{"compound": "PdZnAl3", "space_group": "Cmce", "method": "r2SCAN", "reflectance at 450 nm [%]": 75, "reflectance at 550 nm [%]": 73, "reflectance at 633 nm [%]": 73, "reflectance at 650 nm [%]": 72}
{"compound": "Sc3Ag2Zn", "space_group": "P-3m1", "method": "r2SCAN", "reflectance at 450 nm [%]": 40, "reflectance at 550 nm [%]": 37, "reflectance at 633 nm [%]": 44, "reflectance at 650 nm [%]": 45}